| crystal | symmetry | method | result |
|---|---|---|---|
| TlMn2SbCl8 | C2/m, #12 | r²SCAN+U+rVV10 | E_hull 136 meV atom⁻¹; theoretical density 3.55 g cm⁻³; E_form (SOC) -1.208 eV per atom |
| Ag3CrF6 | R-3c, #167 | r²SCAN+U | E_hull 26 meV atom⁻¹; theoretical density 5.60 g cm⁻³ |